Calculated properties

Electrons in alpha-BeH2 in Ibam was studied in HSE06+SOC, where its S at carrier concentration 1e+18 cm⁻³ and T = 900 K equals -625 uV/K, its S at carrier concentration 1e+19 cm⁻³ and T = 900 K equals -428 uV/K, its S at carrier concentration 1e+20 cm⁻³ and T = 900 K equals -241 uV/K and its S at carrier concentration 1e+21 cm⁻³ and T = 900 K equals -119 uV/K.

Within HSE06 hybrid DFT, electrons in scheelite-type neodymium arsenate is found to have a S at carrier concentration 1e+18 cm⁻³ and T = 900 K of -757 uV/K, a S at carrier concentration 1e+19 cm⁻³ and T = 900 K of -559 uV/K, a S at carrier concentration 1e+20 cm⁻³ and T = 900 K of -363 uV/K and a S at carrier concentration 1e+21 cm⁻³ and T = 900 K of -178 uV/K.

Within r²SCAN+SOC, electrons in Sr2Ca2Bi2O in I4/mmm (remark: The undoped crystal's own electrons and holes change the coefficient by 10 μV/K or more up to 10¹⁸ per cm³ at 900 K, and the second set's often at heavier doping and lower temperature too. Those values hang on the gap, and on giving electrons and holes the same relaxation time. r2SCAN usually makes a gap too narrow. HSE06 gives these bands a gap of 0.75 eV) is found to have a S at carrier concentration 1e+18 cm⁻³ and T = 900 K of -282 uV/K, a S at carrier concentration 1e+19 cm⁻³ and T = 900 K of -284 uV/K and a S at carrier concentration 1e+20 cm⁻³ and T = 900 K of -129 uV/K.

Within r²SCAN+SOC, holes in ZnAu2O4 in I41/a is found to have a S at carrier concentration 1e+18 cm⁻³ and T = 900 K of 788 uV/K, a S at carrier concentration 1e+19 cm⁻³ and T = 900 K of 591 uV/K, a S at carrier concentration 1e+20 cm⁻³ and T = 900 K of 392 uV/K and a S at carrier concentration 1e+21 cm⁻³ and T = 900 K of 192 uV/K.

Holes in orthorhombic CaPtP in No. 26 was studied in r²SCAN+SOC (remark: The undoped crystal's own electrons and holes change the coefficient by 10 μV/K or more up to 10²⁰ per cm³ at 300 K, up to 10²⁰ at 600 K and up to 10²¹ at 900 K, and the second set's often at heavier doping and lower temperature too. Those values, of which some even have their sign reversed, hang on the overlap, and on giving electrons and holes the same relaxation time. r2SCAN can close a real gap. HSE06 gives these bands no gap), where its S at carrier concentration 1e+18 cm⁻³ and T = 900 K equals -42 uV/K, its S at carrier concentration 1e+19 cm⁻³ and T = 900 K equals -41 uV/K, its S at carrier concentration 1e+20 cm⁻³ and T = 900 K equals -22 uV/K and its S at carrier concentration 1e+21 cm⁻³ and T = 900 K equals 55 uV/K.

Within HSE06+SOC, electrons in C10H14B2CdCl4N2O4 in P-1 is found to have a S at carrier concentration 1e+18 cm⁻³ and T = 900 K of -737 uV/K, a S at carrier concentration 1e+19 cm⁻³ and T = 900 K of -539 uV/K, a S at carrier concentration 1e+20 cm⁻³ and T = 900 K of -340 uV/K and a S at carrier concentration 1e+21 cm⁻³ and T = 900 K of -141 uV/K.

Electrons in hexagonal LuAgSi in No. 189 was studied in r²SCAN+SOC (remark: The undoped crystal's own electrons and holes change the coefficient by 10 μV/K or more up to 10²⁰ per cm³ at 300 K, up to 10²¹ at 600 K and up to 10²¹ at 900 K, and the second set's often at heavier doping and lower temperature too. Those values hang on the overlap, and on giving electrons and holes the same relaxation time. r2SCAN can close a real gap. HSE06 gives these bands no gap), where its S at carrier concentration 1e+18 cm⁻³ and T = 900 K equals -3 uV/K, its S at carrier concentration 1e+19 cm⁻³ and T = 900 K equals -3 uV/K, its S at carrier concentration 1e+20 cm⁻³ and T = 900 K equals -7 uV/K and its S at carrier concentration 1e+21 cm⁻³ and T = 900 K equals -28 uV/K.

Within r²SCAN+SOC, electrons in AsOF3 in P1 is found to have a S at carrier concentration 1e+18 cm⁻³ and T = 900 K of -607 uV/K, a S at carrier concentration 1e+19 cm⁻³ and T = 900 K of -410 uV/K, a S at carrier concentration 1e+20 cm⁻³ and T = 900 K of -220 uV/K and a S at carrier concentration 1e+21 cm⁻³ and T = 900 K of -79 uV/K.

Electrons in ScSbO4 in Cmmm was studied in r²SCAN+SOC, where its S at carrier concentration 1e+18 cm⁻³ and T = 900 K equals -518 uV/K, its S at carrier concentration 1e+19 cm⁻³ and T = 900 K equals -322 uV/K and its S at carrier concentration 1e+20 cm⁻³ and T = 900 K equals -146 uV/K.

Holes in triclinic La2SiO4(CO3) in No. 2 was studied in r²SCAN+SOC, where its S at carrier concentration 1e+18 cm⁻³ and T = 900 K equals 761 uV/K, its S at carrier concentration 1e+19 cm⁻³ and T = 900 K equals 563 uV/K, its S at carrier concentration 1e+20 cm⁻³ and T = 900 K equals 365 uV/K and its S at carrier concentration 1e+21 cm⁻³ and T = 900 K equals 170 uV/K.

Within r²SCAN+SOC, electrons in tetragonal ErB2C2 in No. 127 (remark: The undoped crystal's own electrons and holes change the coefficient by 10 μV/K or more up to 10²⁰ per cm³ at 300 K, up to 10²¹ at 600 K and up to 10²¹ at 900 K, and the second set's often at heavier doping and lower temperature too. Those values hang on the overlap, and on giving electrons and holes the same relaxation time. r2SCAN can close a real gap. In the DFT code and without spin-orbit coupling, HSE06 gives these bands no gap) is found to have a S at carrier concentration 1e+18 cm⁻³ and T = 900 K of -13 uV/K, a S at carrier concentration 1e+19 cm⁻³ and T = 900 K of -13 uV/K, a S at carrier concentration 1e+20 cm⁻³ and T = 900 K of -13 uV/K and a S at carrier concentration 1e+21 cm⁻³ and T = 900 K of -12 uV/K.

Within HSE06+SOC, holes in rhombohedral BaCN2 (barium cyanamide) in No. 167 is found to have a S at carrier concentration 1e+18 cm⁻³ and T = 900 K of 806 uV/K, a S at carrier concentration 1e+19 cm⁻³ and T = 900 K of 608 uV/K, a S at carrier concentration 1e+20 cm⁻³ and T = 900 K of 409 uV/K and a S at carrier concentration 1e+21 cm⁻³ and T = 900 K of 211 uV/K.

Within HSE06+SOC, holes in tetragonal BaHfOS2 in No. 123 is found to have a S at carrier concentration 1e+18 cm⁻³ and T = 900 K of 737 uV/K and a S at carrier concentration 1e+19 cm⁻³ and T = 900 K of 540 uV/K.

Holes in monoclinic RbBiSiS4 in No. 14 was studied in HSE06+SOC, where its S at carrier concentration 1e+18 cm⁻³ and T = 900 K equals 775 uV/K, its S at carrier concentration 1e+19 cm⁻³ and T = 900 K equals 577 uV/K, its S at carrier concentration 1e+20 cm⁻³ and T = 900 K equals 378 uV/K and its S at carrier concentration 1e+21 cm⁻³ and T = 900 K equals 182 uV/K.

Electrons in MgTa2O6 in Pbcn was studied in r²SCAN+SOC, where its S at carrier concentration 1e+18 cm⁻³ and T = 900 K equals -823 uV/K, its S at carrier concentration 1e+19 cm⁻³ and T = 900 K equals -624 uV/K, its S at carrier concentration 1e+20 cm⁻³ and T = 900 K equals -426 uV/K and its S at carrier concentration 1e+21 cm⁻³ and T = 900 K equals -228 uV/K.

Electrons in ilmenite-type LiNbO3 in R-3 was studied in HSE06+SOC, where its S at carrier concentration 1e+18 cm⁻³ and T = 900 K equals -869 uV/K, its S at carrier concentration 1e+19 cm⁻³ and T = 900 K equals -670 uV/K, its S at carrier concentration 1e+20 cm⁻³ and T = 900 K equals -472 uV/K and its S at carrier concentration 1e+21 cm⁻³ and T = 900 K equals -273 uV/K.

Electrons in ScTaIr2Sb2 in Pmn21 was studied in r²SCAN+SOC (remark: The undoped crystal's own electrons and holes change the coefficient by 10 μV/K or more up to 10¹⁹ per cm³ at 900 K, and the second set's often at heavier doping and lower temperature too. Those values hang on the gap, and on giving electrons and holes the same relaxation time. HSE06 gives these bands a gap of 1.12 eV), where its S at carrier concentration 1e+18 cm⁻³ and T = 900 K equals -246 uV/K, its S at carrier concentration 1e+19 cm⁻³ and T = 900 K equals -406 uV/K, its S at carrier concentration 1e+20 cm⁻³ and T = 900 K equals -235 uV/K and its S at carrier concentration 1e+21 cm⁻³ and T = 900 K equals -92 uV/K.

Within r²SCAN+SOC, holes in tetragonal Ba3GeO5 in No. 140 is found to have a S at carrier concentration 1e+18 cm⁻³ and T = 900 K of 824 uV/K, a S at carrier concentration 1e+19 cm⁻³ and T = 900 K of 626 uV/K, a S at carrier concentration 1e+20 cm⁻³ and T = 900 K of 427 uV/K and a S at carrier concentration 1e+21 cm⁻³ and T = 900 K of 226 uV/K.

Holes in trigonal Sr3Al2MoO9 in No. 164 was studied in r²SCAN+SOC, where its S at carrier concentration 1e+18 cm⁻³ and T = 900 K equals 830 uV/K, its S at carrier concentration 1e+19 cm⁻³ and T = 900 K equals 632 uV/K, its S at carrier concentration 1e+20 cm⁻³ and T = 900 K equals 435 uV/K and its S at carrier concentration 1e+21 cm⁻³ and T = 900 K equals 246 uV/K.

Within r²SCAN+SOC, holes in tetragonal ZnHfN2 in No. 141 is found to have a S at carrier concentration 1e+18 cm⁻³ and T = 900 K of 704 uV/K, a S at carrier concentration 1e+19 cm⁻³ and T = 900 K of 506 uV/K, a S at carrier concentration 1e+20 cm⁻³ and T = 900 K of 310 uV/K and a S at carrier concentration 1e+21 cm⁻³ and T = 900 K of 127 uV/K.

Electrons in rhombohedral Sr4MgRe2O12 in No. 166 was studied in HSE06+SOC, where its S at carrier concentration 1e+18 cm⁻³ and T = 900 K equals -805 uV/K, its S at carrier concentration 1e+19 cm⁻³ and T = 900 K equals -606 uV/K, its S at carrier concentration 1e+20 cm⁻³ and T = 900 K equals -408 uV/K and its S at carrier concentration 1e+21 cm⁻³ and T = 900 K equals -209 uV/K.

Electrons in triclinic YPSe3S in No. 2 was studied in r²SCAN+SOC, where its S at carrier concentration 1e+18 cm⁻³ and T = 900 K equals -686 uV/K, its S at carrier concentration 1e+19 cm⁻³ and T = 900 K equals -488 uV/K, its S at carrier concentration 1e+20 cm⁻³ and T = 900 K equals -292 uV/K and its S at carrier concentration 1e+21 cm⁻³ and T = 900 K equals -117 uV/K.

Within r²SCAN+SOC, holes in orthorhombic LiYbSb in No. 62 (remark: The undoped crystal's own electrons and holes change the coefficient by 10 μV/K or more up to 10²¹ per cm³ at 300 K, up to 10²¹ at 600 K and up to 10²¹ at 900 K, and the second set's often at heavier doping and lower temperature too. Those values, of which some even have their sign reversed, hang on the overlap, and on giving electrons and holes the same relaxation time. r2SCAN can close a real gap; The holes are so heavy that they may hop rather than move in bands, which the calculation assumes) is found to have a S at carrier concentration 1e+18 cm⁻³ and T = 900 K of -73 uV/K, a S at carrier concentration 1e+19 cm⁻³ and T = 900 K of -73 uV/K, a S at carrier concentration 1e+20 cm⁻³ and T = 900 K of -73 uV/K and a S at carrier concentration 1e+21 cm⁻³ and T = 900 K of -80 uV/K.

Within r²SCAN+SOC, electrons in rhombohedral CaZrN2 in No. 166 (remark: The undoped crystal's own electrons and holes change the coefficient by 10 μV/K or more up to 10¹⁸ per cm³ at 900 K, and the second set's often at heavier doping and lower temperature too. Those values hang on the gap, and on giving electrons and holes the same relaxation time. r2SCAN usually makes a gap too narrow. HSE06 gives these bands a gap of 1.38 eV) is found to have a S at carrier concentration 1e+18 cm⁻³ and T = 900 K of -463 uV/K, a S at carrier concentration 1e+19 cm⁻³ and T = 900 K of -418 uV/K, a S at carrier concentration 1e+20 cm⁻³ and T = 900 K of -230 uV/K and a S at carrier concentration 1e+21 cm⁻³ and T = 900 K of -81 uV/K.